First-principles data

CoNi$_5$ (101) surface (space group P4/mmm), 4.8 Å thick film
functional: PBEsol+DMFT
electronic heat capacity coefficient γ: 180.66 mJ/(mol K²)

Sr$_6$Ag$_5$Ga (space group Immm)
functional: r2SCAN meta-GGA
energy above hull: 65 meV/atom
cohesive energy: 2.59 eV/atom
states at Fermi level: 0.74 per eV per atom
unenhanced Sommerfeld coefficient: 21.0 mJ/(mol K²)
density: 5.31 g/cm³

Ti$_3$MoGa$_4$ (space group Pmn2$_1$)
functional: r2SCAN meta-GGA
energy above hull: 66 meV/atom
cohesive energy: 4.29 eV/atom
states at Fermi level: 0.55 per eV per atom
unenhanced Sommerfeld coefficient: 10.40 mJ/(mol K²)
density: 7.01 g/cm³

Y$_4$Fe$_2$In$_5$ (space group P2/m)
functional: r2SCAN meta-GGA
energy above hull: 157 meV/atom
cohesive energy: 3.79 eV/atom
states at Fermi level: 0.67 per eV per atom
unenhanced Sommerfeld coefficient: 17.5 mJ/(mol K²)
density: 6.54 g/cm³